DFT results

Crystal; Space group; System; Functional; Remark; Result
AgZnGaS3; Cm; self-trapped hole; r²SCAN; no self-trapped carrier was found; self-trapping energy EST 0.00 eV
trigonal Ti3AsO2; No. 164; at the lattice parameters of Ti3PO2; HISS; -; DOS near EF (about ±0.2 eV) 0.512 states/eV per atom
tetragonal NbVNi2; No. 123; -; r²SCAN; -; "ħω_p 5.91 eV; root mean square (RMS) electron velocity on the Fermi surface 4.27 ×10⁵ m/s; resistivity–mean free path product (ρλ) 6.77 ×10⁻¹⁶ Ω m²; ωp,min 5.85 eV; largest principal plasma frequency 6.01 eV; figure of merit ρλ along the optimal transport axis 6.59 ×10⁻¹⁶ Ω m²"
trigonal HfSnS4; No. 156; -; rVV10; -; minimum optical phonon frequency ω_min at the Γ point (imaginary modes negative) 21.94 cm-1
tetragonal Y2SeO6; No. 121; biaxial ε∥ = -3%, (110) plane; GGA-PBEsol; -; atomic volume 13 Å^3/atom
orthorhombic Y3O4Cl; No. 63; -; r²SCAN; -; "mean Bader effective charge QB of Y 2.21 e; mean Bader effective charge QB of O -1.44 e; mean Bader effective charge QB of Cl -0.85 e"
hexagonal ScPO4 (scandium(III) phosphate); No. 186; -; r²SCAN; -; "dNN(P–O) 1.53 angstrom; dNN(Sc–O) 1.95 angstrom"
rhombohedral Mg2InUS6; No. 146; -; r²SCAN; -; atomic volume 22 Å^3/atom
SrLaInO4; Pca21; N on O's site, site 4a at 0.03 0.95 0.69; r2SCAN with HSE06 band edges; further charges may be stable; "zero-phonon line for electron capture in charge state 0 2.51 eV; average phonon energy for electron capture in charge state 0 50 meV; luminescence band maximum for radiative capture of an electron by the defect with charge 0 1.53 eV"
trigonal Zr3PdAl3Ge2; No. 157; Zn(Ge) center, 1/6 substitution; HSE; doubtful: it includes the strain energy of another functional's geometry; substitution energy 0.5 eV
monoclinic KYbGeSe4; No. 4; -; r2SCAN+rVV10; -; magnetic moment 0.0 Bohr magnetons per atom
tetragonal Pt2Cu2Al; No. 139; at the lattice parameters of Co2Cu2Al; r²SCAN; doubtful: it relaxed to a cell whose proportions differ from the given one's by over 8%; computed bandgap 0.0 eV